First-principles data

TlGdMo2O8 (space group #164) / r²SCAN / sizes of spin moments (with spin-orbit coupling, Gd): 6.83 μB / net spin moment (with spin-orbit coupling): 6.97 μB per formula unit
Gd2PIBr (space group #156) / r²SCAN+rVV10 / sizes of spin moments (with spin-orbit coupling, Gd): 7.01 μB
VPt2Zn (space group #139) / r²SCAN / sizes of spin moments (with spin-orbit coupling, V): 1.80 μB
HfTiTe3 (space group #11) / r²SCAN+rVV10 / sizes of spin moments (with spin-orbit coupling, Ti): 0.87 μB
Ti5Te (space group #189) / r²SCAN / sizes of spin moments (with spin-orbit coupling, Ti): 0.11 μB / net spin moment (with spin-orbit coupling): 0.10 μB per formula unit
RbSn2VBr8 (space group P-1) / r²SCAN+U+rVV10 / sizes of spin moments (with spin-orbit coupling, V): 1.88 μB / net spin moment (with spin-orbit coupling): 2.00 μB per formula unit
TiZnSb (space group #129) / r²SCAN / sizes of spin moments (with spin-orbit coupling, Ti): 0.24 μB / net spin moment (with spin-orbit coupling): 0.30 μB per formula unit
Mg14CrBi (space group #38) / r²SCAN / sizes of spin moments (with spin-orbit coupling, Cr): 4.14 μB
VMnIr6 (space group P-6m2) / r²SCAN / sizes of spin moments (with spin-orbit coupling, Mn): 3.31 μB
ReCl5 (space group #14) / r²SCAN+rVV10 / sizes of spin moments (with spin-orbit coupling, Re): 1.10 μB / net spin moment (with spin-orbit coupling): 1.94 μB per formula unit
TlAmSe2 (space group #166) / r²SCAN+rVV10 / sizes of spin moments (with spin-orbit coupling, Am): 5.81 μB
PaPuV2O8 (space group #1) / r²SCAN+U / sizes of spin moments (with spin-orbit coupling, Pu): 3.46 μB / net spin moment (with spin-orbit coupling): 6.84 μB per formula unit
Mg2InIrO6 (space group R3) / r²SCAN / sizes of spin moments (with spin-orbit coupling, Ir): 0.72 μB
MnTeO2 (space group #166) / r²SCAN+U / sizes of spin moments (with spin-orbit coupling, Mn): 4.11 μB
PbPdPaSe3 (space group #11) / r²SCAN+rVV10 / sizes of spin moments (with spin-orbit coupling, Pa): 0.79 μB
CaUTaO6 (space group #163) / r²SCAN+U / sizes of spin moments (with spin-orbit coupling, U): 0.83 μB / net spin moment (with spin-orbit coupling): 0.93 μB per formula unit
HfTi2As (space group #63) / r²SCAN / sizes of spin moments (with spin-orbit coupling, Ti): 0.15 μB
NiIr2Ga3 (space group #164) / r²SCAN / sizes of spin moments (with spin-orbit coupling, Ni): 0.36 μB
CsHgAl2Cl8 (space group #148) / r²SCAN+rVV10 / sizes of spin moments (with spin-orbit coupling, Hg): 0.42 μB / net spin moment (with spin-orbit coupling): 1.00 μB per formula unit
Ni2Ir (space group #139) / r²SCAN / sizes of spin moments (with spin-orbit coupling, Ni): 0.84 μB / sizes of spin moments (with spin-orbit coupling, Ir): 0.60 μB / net spin moment (with spin-orbit coupling): 2.16 μB per formula unit
NiRhPdSn (space group #119) / r²SCAN / sizes of spin moments (with spin-orbit coupling, Ni): 0.77 μB / sizes of spin moments (with spin-orbit coupling, Rh): 0.18 μB
TlPbMnBr5 (space group #15) / r²SCAN+U+rVV10 / sizes of spin moments (with spin-orbit coupling, Mn): 4.42 μB
K2TlPuBr6 (space group #14) / r²SCAN+U / sizes of spin moments (with spin-orbit coupling, Pu): 4.64 μB / net spin moment (with spin-orbit coupling): 4.85 μB per formula unit
Ba2NpCmO6 (space group C2/m) / r²SCAN+U / sizes of spin moments (with spin-orbit coupling, Np): 1.80 μB / sizes of spin moments (with spin-orbit coupling, Cm): 6.12 μB / net spin moment (with spin-orbit coupling): 8.72 μB per formula unit